Crystal & Symmetry & System & Theory & Remark & Result \\
\hline
orthorhombic gadolinium scandium sulfide GdScS₃ & Pnma, No. 62 & - & r²SCAN shifted to the HSE06 gap & - & a-axis refractive index at 589 nm 2.84; RI at 589 nm (along b) 2.76; refractive index n in the crystallographic c direction at λ = 589 nm 2.77 \\
tetragonal intermetallic VPd₃ & I4/mmm, No. 139 & - & DFT (r2SCAN) & - & V/N 14.6 Å3/atom \\
cubic cesium silver aluminum fluoride Cs₂AgAlF₆ & Fm-3m, No. 225 & - & hybrid DFT (HSE06) & - & calculated E_gap 5.70 eV \\
MnAlSi & Pnma & holes & r²SCAN + spin-orbit coupling & The undoped crystal's own electrons and holes change the coefficient by 10 μV/K or more up to 10¹⁸ per cm³ at 600 K and up to 10¹⁹ at 900 K, and the second set's often at heavier doping and lower temperature too. Those values, of which some even have their sign reversed, hang on the gap, and on giving electrons and holes the same relaxation time & thermopower at 300 K for a doping level of 1e+18 cm⁻³ 634 uV/K; thermopower at 300 K for a doping level of 1e+19 cm⁻³ 436 uV/K; thermopower at 300 K for a doping level of 1e+20 cm⁻³ 239 uV/K; thermopower at 300 K for a doping level of 1e+21 cm⁻³ 62 uV/K \\
tetragonal ZrSiO₄ (zirconium silicate) & I4₁/amd, No. 141 & defect pair of an O monovacancy and an O monovacancy & hybrid DFT (HSE06) & - & total magnetization for charge state q = +4 0 μ_B; total magnetization for charge state q = +1 1 μ_B; total magnetization for charge state q = 0 0 μ_B; total magnetization for charge state q = -2 0 μ_B; total magnetization for charge state q = -3 1 μ_B \\
orthorhombic strontium yttrium iron oxide SrYFe₂O₆ & Pmn2₁, No. 31 & - & r²SCAN+U & - & Sr 4d partial density of states at the Fermi level per eV per Sr atom 0.010; Y 4d partial density of states at the Fermi level per eV per Y atom 0.013; Fe 3d partial density of states at the Fermi level per eV per Fe atom 0.27; O 2p partial density of states at the Fermi level per eV per O atom 0.24 \\
triclinic O₈SSb₂Te & P-1, No. 2 & CB electrons & r²SCAN + spin-orbit coupling & - & maximum PF/τ at 300 K 9.9 ×10¹⁰ W/(m K² s); maximum PF/τ at 600 K 13 ×10¹⁰ W/(m K² s); maximum PF/τ at 900 K 14 ×10¹⁰ W/(m K² s) \\
monoclinic Cu₂HgS₃SeSi & Cm, No. 8 & - & hybrid DFT (HSE06) & - & V/N 20.3 Å3/atom \\